Calculations on GaAl3BAs5 (space group R3m) with GGA-PBEsol yield a cell volume V (hexagonal axes) of 629.8 Å³ and a number of formula units Z of 3.